Calculated properties

When AuF5Rb2 (space group P4/mmm) is calculated with r2SCAN shifted to the HSE06 gap, the theoretical onset above band gap is 3.05 eV, the onset of direct absorption at 10 per μm is 6.43 eV, the direct absorption at 589 nm is 0.00 per μm and the efficiency of an ideal solar cell 0.5 μm thick by direct absorption is 0.3 %.

When CsF6HIr (space group P1) is calculated with r2SCAN shifted to the HSE06 gap, the theoretical onset above band gap is 0.01 eV, the onset of direct absorption at 10 per μm is 5.16 eV, the direct absorption at 589 nm is 0.00 per μm and the efficiency of an ideal solar cell 0.5 μm thick by direct absorption is 5.9 %.

We ran r2SCAN shifted to the HSE06 gap on La2PoO2 (space group I4/mmm) and found that its theoretical onset above band gap is 0.28 eV, its onset of direct absorption at 10 per μm is 2.69 eV, its direct absorption at 589 nm is 0.00 per μm and its efficiency of an ideal solar cell 0.5 μm thick by direct absorption is 9.5 %.

We ran r2SCAN shifted to the HSE06 gap on Na2CuAs (space group Cmcm) and found that its theoretical onset above band gap is 0.34 eV, its onset of direct absorption at 10 per μm is 1.72 eV, its direct absorption at 589 nm is 28 per μm and its efficiency of an ideal solar cell 0.5 μm thick by direct absorption is 25.4 %.

We ran r2SCAN+U+rVV10 shifted to the HSE06 gap on Fe2SnBr6Cl2 (space group P-3) and found that its theoretical onset above band gap is 0.14 eV, its onset of direct absorption at 10 per μm is 2.26 eV, its direct absorption at 589 nm is 0.00 per μm and its efficiency of an ideal solar cell 0.5 μm thick by direct absorption is 13.2 %.

When Ni3Rb2Se4 (space group Fddd) is calculated with r2SCAN shifted to the HSE06 gap, the theoretical onset above band gap is 0.46 eV, the onset of direct absorption at 10 per μm is 2.59 eV, the direct absorption at 589 nm is 0.081 per μm and the efficiency of an ideal solar cell 0.5 μm thick by direct absorption is 14.2 %.

When Cs2SSe2 (space group Cmc2_1) is calculated with r2SCAN+rVV10 shifted to the HSE06 gap, the theoretical onset above band gap is 0.26 eV, the onset of direct absorption at 10 per μm is 2.89 eV, the direct absorption at 589 nm is 0.21 per μm and the efficiency of an ideal solar cell 0.5 μm thick by direct absorption is 16.5 %.

We ran r2SCAN+rVV10 shifted to the HSE06 gap on BaBr4Cu (space group I-4m2) and found that its theoretical onset above band gap is 0.09 eV, its onset of direct absorption at 10 per μm is 2.23 eV, its direct absorption at 589 nm is 0.00 per μm and its efficiency of an ideal solar cell 0.5 μm thick by direct absorption is 17.2 %.

When Ca2Na3O6Re (space group C2/m) is calculated with r2SCAN shifted to the HSE06 gap, the theoretical onset above band gap is 0.02 eV, the onset of direct absorption at 10 per μm is 1.87 eV, the direct absorption at 589 nm is 0.00 per μm and the efficiency of an ideal solar cell 0.5 μm thick by direct absorption is 11.3 %.

When ClGdO4Sb2 (space group P4/mmm) is calculated with r2SCAN shifted to the HSE06 gap, the theoretical onset above band gap is 0.86 eV, the onset of direct absorption at 10 per μm is 3.91 eV, the direct absorption at 589 nm is 0.00 per μm and the efficiency of an ideal solar cell 0.5 μm thick by direct absorption is 6.8 %.

We ran r2SCAN+rVV10 shifted to the HSE06 gap on F4Ir (space group Cmce) and found that its theoretical onset above band gap is 0.11 eV, its onset of direct absorption at 10 per μm is 1.97 eV, its direct absorption at 589 nm is 26 per μm and its efficiency of an ideal solar cell 0.5 μm thick by direct absorption is 23.4 %.

When Li2PuSe4Tl2 (space group C2/m) is calculated with r2SCAN+rVV10 shifted to the HSE06 gap, the theoretical onset above band gap is 0.21 eV, the onset of direct absorption at 10 per μm is 1.78 eV, the direct absorption at 589 nm is 19 per μm and the efficiency of an ideal solar cell 0.5 μm thick by direct absorption is 25.8 %.